Calculated properties

Within DFT (PBEsol), CuZr (Pm-3m) is found to have a volume of the conventional unit cell (2 atoms) of 33.60 Å³ and a volume per atom of 16.80 Å³.
CoFe5MnNi (P4/mmm) was studied in DFT (PBEsol), where its volume of the conventional unit cell (Z = 1) equals 87.13 Å³ and its volume per atom equals 10.89 Å³.
Within r²SCAN+U, CuNa2O4Ti (C2/c) is found to have a volume of the conventional unit cell of 339.5 Å³ and a number of atoms in the cell of 32.
Within DFT (PBE), C15 Ni2Zr is found to have a volume of the conventional unit cell (Z = 8) of 338.6 Å³.
Within DFT (PBEsol), La2O6PtSn (R-3) is found to have a volume of the conventional unit cell (hexagonal axes, 30 atoms) of 407.8 Å³.
Within DFT (r2SCAN), PdTeY4 (Pnma) is found to have a volume of the conventional unit cell (24 atoms) of 651.1 Å³.
α-CsO4Re was studied in DFT (r2SCAN), where its volume of the conventional unit cell equals 515.5 Å³ and its number of atoms in the cell equals 24.
Within DFT (r2SCAN), HoLi2Si2 (I4/mmm) is found to have a volume of the conventional unit cell (Z = 2) of 178.3 Å³.
Within DFT (LDA), BaO3Ta (Pm-3m) is found to have a volume of the conventional unit cell of 66.28 Å³ and a number of atoms in the cell of 5.
PbZn5 (R32) was studied in DFT (PBE), where its volume of the conventional unit cell (hexagonal axes) equals 353.7 Å³ and its number of atoms in the cell equals 18.
Within OFR2, SnTe3 (P4/nmm) is found to have a volume of the conventional unit cell of 248.9 Å³ and a number of formula units Z of 2.
Within DFT (PBEsol), CdHgS2 (P3m1) is found to have a volume of the conventional unit cell of 201.5 Å³, a number of atoms in the cell of 8 and a volume per atom of 25.19 Å³.
AuRbTe (Pmma) was studied in DFT (r2SCAN), where its volume of the conventional unit cell equals 236.6 Å³ and its number of formula units Z equals 2.
Within DFT (r2SCAN), GdMn2O5 (Pbam) is found to have a volume of the conventional unit cell of 354.9 Å³ and a number of formula units Z of 4.
Rb2BeO2 (Ibam) was studied in r²SCANh, where its volume of the conventional unit cell (Z = 4) equals 337.6 Å³.
Sc3Zr2Pt3 (P63/mcm) was studied in DFT (r2SCAN), where its volume of the conventional unit cell (Z = 2) equals 315.5 Å³.